Calculated properties

AgBi2SbS6 (space group R3) by r2SCAN+rVV10 => average QTAIM charge of Ag 0.44 e, average QTAIM charge of Bi 1.40 e, average QTAIM charge of Sb 1.71 e, average QTAIM charge of S -0.82 e
RbTmO2 (space group R-3m), V on Tm's site by r2SCAN with HSE06 band edges => non-4f unpaired-electron count for net charge +2 0.00, non-4f unpaired-electron count for net charge +1 1, non-4f unpaired-electron count for net charge 0 2, non-4f unpaired-electron count for net charge -1 3
Cu1 Ru1 Ta1 (space group No. 107) by DFT (r2SCAN) => density of states N(E) averaged over approximately E_F ± 0.4 eV 0.545 states/eV per atom
Ag2 Ba3 Sn7 (space group No. 65) by DFT (r2SCAN) => calculated VBM–CBM gap 0.00 eV